DFT results

## Zr₆Fe₂Pd (Immm)
r2SCAN results
saturation magnetisation μ_0M_s: 0.044 T
spin polarisation at the Fermi level: -9 %